Simulation summary

compound & space group & method & unit cell volume [Å³] & number of formula units Z \\
\hline
Y2TeSe3 & P-4m2 & DFT-LDA & 139.0 & 1 \\